Crystal; Symmetry; Functional; Remark; Result
Mg2HgZnSeTe3; Pmm2; HSE; -; "cell volume 249.3 Å³; number of formula units Z 1"
AlInWO6; P312; r²SCAN; -; cell volume (9 atoms) 94.51 Å³
Cd3ZnSeTe3; Pmm2; PET-OMAD-S (machine-learned potential); -; "cell volume 248.4 Å³; number of formula units Z 1; volume per atom 31.05 Å³"
Cs2TcFCl5; I4mm; r²SCAN; -; "cell volume 531.4 Å³; number of formula units Z 2"
Hg3S2Te; P3m1; LDA; -; "cell volume 164.4 Å³; number of formula units Z 1"
AgBaPrSe3; Cmcm; GGA-PBE; -; "cell volume (24 atoms) 696.5 Å³; volume per atom 29.02 Å³"
C9H12N2O; P2_1; r²SCAN+rVV10; -; cell volume (Z = 2) 396.5 Å³
CdSnN2; I-42d; r²SCAN; -; cell volume (16 atoms) 249.6 Å³
Au4In3Sb; Pmm2; PET-OMat-S (machine-learned potential); doubtful: it relaxed to a cell whose proportions differ from the given one's by over 8%; "cell volume 177.5 Å³; number of formula units Z 1"
Sr2HfSnO6; I4/m; MACE-MPA-0+D3(BJ) (machine-learned potential); -; cell volume (20 atoms) 270.3 Å³
Zr2Ni2In; P4/mbm; GGA-PBEsol; -; "cell volume 167.3 Å³; number of formula units Z 2; volume per atom 16.73 Å³"
RbGeS2; C2/m; r²SCAN+rVV10; -; cell volume (Z = 4) 472.2 Å³